Computed values

We ran r2SCAN+rVV10 on tetragonal Cs2Li2TiS4 [#132] and found that its B/G is 1.62, its longitudinal sound velocity v_L is 3.69 km s⁻¹, its v_t is 2.15 km s⁻¹, its average sound speed v_avg is 2.38 km s⁻¹, its Debye temperature is 237 K and its glass limit of κ_lat is 0.50 W m-1 K-1.